First-principles data

hybrid DFT (HSE06) gives F on the S site in SnGeS₃ [P2₁/c] (Wyckoff 4e, x = 0.05, y = 0.68, z = 0.92) a transition level above valence band (+1/-1) of 1.06 eV and a transition level below conduction band (+1/-1) of 1.10 eV.